Computed values

1. intermetallic UCo$_2$ (No. 227): r²SCAN μ$_{0M}$ 0.23 T, spin polarization at E$_F$ 20 %
2. intermetallic EuPd$_3$Al$_2$ (No. 191): r²SCAN μ$_{0M}$ 0.76 T, spin polarization at E$_F$ 54 %
3. K2PaU3O12 (R-3m): r²SCAN μ$_{0M}$ 0.033 T, spin polarization at E$_F$ 100 %
4. Na4MnCr3Se8 (R-3m): r²SCAN μ$_{0M}$ 0.45 T, spin polarization at E$_F$ 100 %